{"formula": "orthorhombic SmCrSe3", "sg": "Pnma", "case": "element: Cr", "xc": "r2SCAN+U+V (U and V by linear response)", "remark": "4f levels left out", "band gap by r2SCAN+U+V [eV]": 0.41}
{"formula": "tetragonal Sr2CoO2Cl2", "sg": "I4/mmm", "case": "element: Co", "xc": "r2SCAN+U+V (U and V by linear response)", "band gap by r2SCAN+U+V [eV]": 3.96}
{"formula": "tetragonal KCuMnS2", "sg": "I-4m2", "case": "element: Mn", "xc": "r2SCAN+U+V (U and V by linear response)", "band gap by r2SCAN+U+V [eV]": 2.18}